Simulation summary

When BiNbTi₂ (P4₂/mmc) is calculated with r²SCAN, the mass density is 8.74 g/cc, the energy relative to the most stable decomposition products is 77 meV atom⁻¹, the cohesive energy per atom is 4.63 eV/atom and the electronic DOS g(E_F) is 0.75 per eV per atom.

When GaBa₂Sb₂ (Cmc2₁) is calculated with r²SCAN, the mass density is 5.047 g/cc, the mean distance to the closest neighbouring atom is 3.065 Å, the unit-cell parameter a is 4.807 Å, the b-axis length is 17.48 Å, the length of lattice vector c is 9.209 Å and the average distance from the Sb site to the atoms in its nearest-neighbour shell is 3.312 Å.

When In₇BAs₈S₃₂ (P4̄) is calculated with r2SCAN+rVV10, the mass density is 3.41 g/cc and the cohesive energy per atom is 3.37 eV/atom.

When VCrFe₂O₆ (R3) is calculated with r2SCAN+U, the mass density is 5.13 g/cc and the energy relative to the most stable decomposition products is 17 meV atom⁻¹.

When FeBa₂O₃Br (P4/nmm) is calculated with r2SCAN+U+rVV10, the mass density is 5.85 g/cc and the energy relative to the most stable decomposition products is -5 meV atom⁻¹.

When CsSr3Ge4 (Pmmn) is calculated with r²SCAN, the mass density is 4.54 g/cc, the energy relative to the most stable decomposition products is 38 meV atom⁻¹, the cohesive energy per atom is 3.28 eV/atom and the electronic DOS g(E_F) is 0.29 per eV per atom.

When Fe₈NbZr₂Sc (P4̄m2) is calculated with r2SCAN+rVV10, the mass density is 7.40 g/cc, the energy relative to the most stable decomposition products is 11 meV atom⁻¹, the cohesive energy per atom is 5.35 eV/atom and the electronic DOS g(E_F) is 0.64 per eV per atom.

We ran r2SCAN+rVV10 on Hf₂Si₃Bi₂ (Pmmn) and found that its mass density is 9.35 g/cc, its energy relative to the most stable decomposition products is 191 meV atom⁻¹, its cohesive energy per atom is 5.02 eV/atom and its electronic DOS g(E_F) is 0.48 per eV per atom.

We ran r²SCAN on V4WIr5 (P4/mmm) and found that its mass density is 16.1 g/cc.

We ran r2SCAN+rVV10 on zinc-blende GaN (F-43m) and found that its mass density is 6.15 g/cc, its energy relative to the most stable decomposition products is 7 meV atom⁻¹ and its cohesive energy per atom is 4.62 eV/atom. Experimentally, it has a density of 6.095 g/cm³ (zincblende). Experimentally, GaN (P63mc) has a cohesive energy of 204.8 kcal/mol.

When Fe₄S₃ (Pna2₁) is calculated with r2SCAN+rVV10, the mass density is 4.37 g/cc, the energy relative to the most stable decomposition products is 99 meV atom⁻¹ and the cohesive energy per atom is 4.49 eV/atom.

We ran r²SCAN on ScCo4Be8 (I4/mmm) and found that its mass density is 4.71 g/cc, its energy relative to the most stable decomposition products is 19 meV atom⁻¹, its cohesive energy per atom is 4.32 eV/atom and its electronic DOS g(E_F) is 0.38 per eV per atom.